{"formula": "Zr3S4", "sg": "Cmmm", "xc": "DFT (r2SCAN)", "width of the hyperbolic frequency range [eV]": 0.00, "avg. Im ε_inter for λ from 800 to 2500 nm": 20}
{"formula": "Y4In2O", "sg": "P21/m", "xc": "DFT (r2SCAN)", "principal component of the electric field gradient at the oxygen site [×10²¹ V/m²]": -0.30, "η of the EFG at O": 0.22, "O quadrupolar coupling constant CQ (absolute value) [MHz]": 0.183, "highest-frequency O NQR line [MHz]": 0.055}